Computed values

[r2SCAN+rVV10] melt-quenched amorphous Ge30Te50S20 (at.%) (remark: a learned potential made the glass; this method failed its lab check; its conductivities tend to be low): Allen-Feldman thermal conductivity at 300 K = 0.127 W/mK, thermal diffusivity at 300 K = 0.104 mm²/s
[r2SCAN+rVV10] melt-quenched amorphous Ge26Se74 (remark: a learned potential made the glass; this method failed its lab check; its conductivities tend to be low): Allen-Feldman thermal conductivity at 300 K = 0.140 W/mK, thermal diffusivity at 300 K = 0.111 mm²/s
[r2SCAN+rVV10] melt-quenched amorphous Ge49Te33Se18 (remark: a learned potential made the glass; this method failed its lab check; its conductivities tend to be low): Allen-Feldman thermal conductivity at 300 K = 0.181 W/mK, thermal diffusivity at 300 K = 0.131 mm²/s
[r2SCAN+rVV10] amorphous Hf88Al12 oxynitride with 41% N (remark: a learned potential made the glass; this method failed its lab check; its conductivities tend to be low): Allen-Feldman thermal conductivity at 300 K = 0.803 W/mK, thermal diffusivity at 300 K = 0.325 mm²/s
[r2SCAN+rVV10] melt-quenched amorphous Ge35Sb26Se39 (remark: a learned potential made the glass; this method failed its lab check; its conductivities tend to be low): Allen-Feldman thermal conductivity at 300 K = 0.181 W/mK, thermal diffusivity at 300 K = 0.128 mm²/s
[r2SCAN+rVV10] amorphous tantalum zirconium barium oxide (Zr/(Ta+Zr+Ba) = 0.32, Ba/(Ta+Zr+Ba) = 0.08) (remark: a learned potential made the glass; this method failed its lab check; its conductivities tend to be low): Allen-Feldman thermal conductivity at 300 K = 0.769 W/mK, thermal diffusivity at 300 K = 0.330 mm²/s
[r2SCAN+rVV10] melt-quenched amorphous (SiO2)0.81(P2O5)0.101(Al2O3)0.089 (remark: a learned potential made the glass; the cells have voids; this method failed its lab check; its conductivities tend to be low): Allen-Feldman thermal conductivity at 300 K = 0.875 W/mK, thermal diffusivity at 300 K = 0.520 mm²/s
[r2SCAN+rVV10] melt-quenched amorphous Ge30Sb16Te48Se6 (remark: a learned potential made the glass; this method failed its lab check; its conductivities tend to be low): Allen-Feldman thermal conductivity at 300 K = 0.156 W/mK, thermal diffusivity at 300 K = 0.123 mm²/s